Crystal, Symmetry, Theory, Result
KLiNb2O6, Amm2, SevenNet-l3i5 (machine-learned potential), cell volume per atom 13 Å³ per atom
GeTe2O6, C2/c, DFT (r2SCAN), 5p-projected electron count per Te site in the occupied bands 1.8; occupied Te 5p band center relative to the valence band maximum -4.43 eV; 2p-projected electron count per O site in the occupied bands 5.0; occupied O 2p band center relative to the valence band maximum -2.90 eV
ScGeSe3, Cmc21, r2SCAN+rVV10, computed bandgap 0.0 eV
Cd3BeS4, I-42m, "HSE06, on the structure from r2SCAN", optical dielectric constant ε∞ calculated with HSE06 5.18